AgAl$_{5}$ (No. 12) was studied in LDA (remark: doubtful), where its Drude plasma energy ħω_p averaged over directions equals 9.304 eV and its direction-averaged ρλ equals 6.950 10⁻¹⁶ Ω m².